When KSb5S8 in Pc is calculated with vdW-DF2, the unit-cell volume (56 atoms) is 1682 Å³ and the volume per atom is 30.04 Å³. We ran r²SCAN+rVV10 on MgZrTe₃ in P2₁/m, #11 and found that its unit-cell volume (40 atoms) is 1173 Å³. When aluminum phosphide in Pbca, #61 is calculated with r²SCAN+rVV10, the cell volume is 665.0 Å³ and the number of atoms in the cell is 32. When Cr₃CuN in Pm3̄m, #221 is calculated with MACE-MPA-0 (machine-learned potential), the unit-cell volume is 53.15 Å³, the number of formula units Z is 1 and the volume per atom is 10.63 Å³. When Cd₅Hg₂Te₇ in R3m, #160 is calculated with r2SCAN, the cell volume V (hexagonal axes, 42 atoms) is 1485 Å³ and the volume per atom is 35.35 Å³. When Cd₃SeTe₂ in I4/mmm, #139 is calculated with WC, the unit cell volume (Z = 2) is 311.3 Å³. We ran r2SCAN on Nd₂PtIn in Fm3̄m, #225 and found that its unit cell volume is 417.9 Å³ and its number of formula units Z is 4. When ScGaAl2N4 in Pm is calculated with PET-MAD-S 1.6 (machine-learned potential), the cell volume V is 92.92 Å³ and the number of atoms in the cell is 8. When EuGe2-type strontium digermanide is calculated with PBEsol, the unit cell volume (Z = 1) is 75.30 Å³. When MgIn₂N₂F₂ in F4̄3m, #216 is calculated with r2SCAN, the volume of the conventional unit cell is 812.6 Å³, the number of formula units Z is 8 and the volume per atom is 14.51 Å³. When Mg6PdSb in Amm2 is calculated with r2SCAN, the unit cell volume (16 atoms) is 336.8 Å³ and the volume per atom is 21.05 Å³. We ran r2SCAN on Sr3Al2O6 in C2/m and found that its unit cell volume (Z = 2) is 395.6 Å³. When Mn₃Fe in Pmm2, #25 is calculated with r2SCAN, the volume of the unit cell (4 atoms) is 55.40 Å³ and the volume per atom is 13.85 Å³. When CsMgBi in P4/nmm is calculated with r2SCAN, the volume of the conventional unit cell (Z = 2) is 231.7 Å³. We ran r²SCAN+rVV10 on CuC₆O₄N₈H₄ in P1̄, #2 and found that its cell volume V (23 atoms) is 245.0 Å³. We ran PET-OMAD-S (machine-learned potential) on LiZn₄As₃ in R3̄m, #166 and found that its unit cell volume (hexagonal axes) is 443.1 Å³ and its number of formula units Z is 3. We ran PET-OMat-S (machine-learned potential) on IrCd₄ in Ccce, #68 and found that its cell volume V is 490.7 Å³ and its number of atoms in the cell is 20. We ran EAM (force field) on Co2Ni3Cu2 in R3m and found that its cell volume V (hexagonal axes) is 235.8 Å³, its number of formula units Z is 3 and its volume per atom is 11.23 Å³. We ran HSE06 on antifluorite Na2S in Fm-3m and found that its conventional cell volume is 279.7 Å³ and its number of formula units Z is 4. We ran HSE06 on Ta3B4 in Immm and found that its unit cell volume is 143.7 Å³, its number of atoms in the cell is 14 and its volume per atom is 10.26 Å³. When HfTiSSe2Te in Pm is calculated with rev-vdW-DF2, the unit-cell volume (6 atoms) is 145.3 Å³. When Sr2YRhO6 in P21/c is calculated with r2SCAN, the cell volume (20 atoms) is 272.2 Å³. When CsLiS in P4/nmm, #129 is calculated with PET-OMAD-S (machine-learned potential), the unit-cell volume (6 atoms) is 149.8 Å³. We ran SevenNet-0 (machine-learned potential) on VNb2N3 in P-6m2 and found that its unit cell volume (6 atoms) is 63.49 Å³. We ran vdW-DF3-opt1 on SnSi₂ in P6₄22, #181 and found that its unit cell volume is 193.0 Å³ and its number of formula units Z is 3. When Cu₄In₄PTe₇ in F4̄3m, #216 is calculated with r2SCAN, the cell volume V is 1857 Å³ and the number of atoms in the cell is 64. When Cu₂ZnGeTe₃S in P1, #1 is calculated with r2SCAN, the unit-cell volume is 198.4 Å³ and the number of atoms in the cell is 8. When TiV₅C₃ in C2/m, #12 is calculated with r²SCAN+rVV10, the volume of the conventional unit cell (36 atoms) is 405.7 Å³ and the volume per atom is 11.27 Å³. When Sc₂In₃YN₆ in Cm, #8 is calculated with PBE, the volume of the conventional unit cell is 308.3 Å³, the number of atoms in the cell is 24 and the volume per atom is 12.84 Å³. We ran r2SCAN on KNaLiRhH₆ in F4̄3m, #216 and found that its cell volume (40 atoms) is 426.1 Å³ and its volume per atom is 10.65 Å³. When ScAl₃N₄ in P4̄3m, #215 is calculated with revPBE, the unit cell volume is 94.39 Å³ and the number of atoms in the cell is 8. When RbTl₂CO₃F in P2₁/m, #11 is calculated with HSE06, the unit cell volume (Z = 2) is 317.8 Å³ and the volume per atom is 19.86 Å³.